| Crystal | Symmetry | Method | Result |
|---|---|---|---|
| Nb3AuZn | P2_13, cubic | r²SCAN | minimum gold–zinc bond distance d_min 2.61 Å; minimum niobium–zinc bond distance d_min 2.80 Å |
| Co2ZrSn | P63/mmc | r²SCAN | nearest-neighbour spacing d(Co–Co) 2.37 Å; minimum cobalt–tin bond distance d_min 2.62 Å; minimum cobalt–zirconium bond distance d_min 2.75 Å |